ZnSb₂ (P2₁/c), electron carriers by HSE06 with spin–orbit coupling → highest power factor over relaxation time (300 K) 12 ×10¹⁰ W/(m K² s), highest power factor over relaxation time (600 K) 30 ×10¹⁰ W/(m K² s), highest power factor over relaxation time (900 K) 43 ×10¹⁰ W/(m K² s)
CdInF5 (C2/c) by r²SCAN → volume 16 Å³ per atom
Ti₂NbMn₃ (P4/mmm) by r²SCAN → shear modulus 76.2 GPa, Young's modulus 192 GPa, Poisson ratio 0.26, density 7.01 g/cm³, hydrostatic bulk modulus 134 GPa, universal anisotropy index 0.43
CaBi₇V₈O₃₂ (P1) by HSE → calculated band gap 1.3 eV
LaPd (Cmcm) by r²SCAN → colour CIELAB (L*) 75, colour CIELAB (a*) -2, colour CIELAB (b*) 9, colour CIELAB (C*) 9
In₂AlN₃ (Cmc2₁) by r²SCAN (remark: signs depend on the cell's orientation) → ions' part of the Pockels coefficient (r33) -1.44 pm/V, ions' part of the Pockels coefficient (r13) 1.02 pm/V, ions' part of the Pockels coefficient (r51) 0.50 pm/V, ions' part of the Pockels coefficient (r23) 0.93 pm/V, ions' part of the Pockels coefficient (r42) 0.52 pm/V
Ca₂Zn₂Ge₃ (Cmcm) by r²SCAN → mean Bader charge (Ca) 1.36 e, mean Bader charge (Zn) 0.07 e, mean Bader charge (Ge) -0.96 e
rhombohedral CdCN₂(011̄2)/rhombohedral Al₂O₃(011̄2) heterointerface by r²SCAN+rVV10 with HSE06 band edges → valence offset (film less substrate) 1.81 eV, conduction offset (film less substrate) -2.79 eV
MnNi4Au (F-43m) by r²SCAN (remark: metallic, and in good metals electrons carry most of the heat) → bulk over shear modulus 2.18, longitudinal sound speed 5.12 km/s, transverse sound speed 2.73 km/s, mean sound speed 3.05 km/s, Debye temperature 393 K, minimum lattice thermal conductivity 1.1 W/(m K)
chalcopyrite ZnSnN₂ (I4̄2d) by r²SCAN → largest shear thickness coupling k2 2.0 %, largest clamped film e31f 0.53 C/m², largest harvesting figure 2.3 GPa
NaNiPS₄ (I4/mcm) by r²SCAN → mean Bader basin volume (Na) 10.4 Å³, mean Bader basin volume (Ni) 15.0 Å³, mean Bader basin volume (P) 10.2 Å³, mean Bader basin volume (S) 29.4 Å³
LiPr₂S₃H (Immm) by GGA-PBEsol → spin polarisation near the Fermi level 99.99 %, largest spin moment on one atom 1.918 μB
AgAlTeSe (I212121) by GW (G0W0@r²SCAN) → calculated band gap 2.4 eV
Ru₃O₈ (P2₁/c) by r²SCAN → calculated band gap 0.1 eV
Bi₆ZrO₁₂ (R3̄) by r²SCAN → quadrupole coupling size (Zr) 14.3 MHz, highest NQR line (Zr) 4.29 MHz
AgZnGaS₃ (Cm), -1% (001) biaxial strain by HSE (remark: doubtful) → hole mass (harmonic mean over directions) 1.028 m_e
La₄ZnIn (C2/m) by r²SCAN → states at the Fermi level 0.77 per eV per atom
CrF2 (P21/c) by r²SCAN with spin–orbit coupling → orbital moments (spins along b, Cr) -0.017 μB
Y₂TeS (R3m) by r²SCAN+rVV10 → states at the Fermi level 0.088 per eV per atom
Cs₆HgCl₈ (R3̄) by r²SCAN+rVV10 → energy above hull 41 meV/atom, cohesive energy 3.08 eV/atom, density 3.90 g/cm³, formation energy with spin-orbit coupling -2.020 eV/atom
BaTa2O6 (Pmma), holes by r²SCAN with spin–orbit coupling → Seebeck coefficient at 900 K (doping 1e+18 per cm³) 832 μV/K, Seebeck coefficient at 900 K (doping 1e+19 per cm³) 633 μV/K, Seebeck coefficient at 900 K (doping 1e+20 per cm³) 435 μV/K, Seebeck coefficient at 900 K (doping 1e+21 per cm³) 236 μV/K
SrCaN₄ (C2), Ba dopant on a Sr site (Ba_Sr), sublattice concentration 1/4 by PBEsol+U → density of states within about 0.4 eV of the Fermi level 0.447 states/eV per atom
Sr₂NiPt₄Ge₃ (P4̄m2) by r²SCAN → mean Bader charge (Sr) 1.43 e, mean Bader charge (Ni) 0.16 e, mean Bader charge (Pt) -1.00 e, mean Bader charge (Ge) 0.33 e
LuRhF₆ (Fm3̄m) by r²SCAN shifted to the HSE06 gap → onset of direct absorption at 10 per μm 6.67 eV, direct absorption at 589 nm 0.00 per μm, efficiency of an ideal solar cell 0.5 μm thick by direct absorption 0.0 %